Computed values

| Crystal | experiment | Method | Remark | Index of refraction | Optical anisotropy Δn |
|---|---|---|---|---|---|
| chalcopyrite copper gallium disulfide | refractive index 2.67 (chalcopyrite), size of the birefringence 0.0057 (ne < no) | BLYP | of the electrons alone, at long wavelengths | 3.12 | 0.0364 |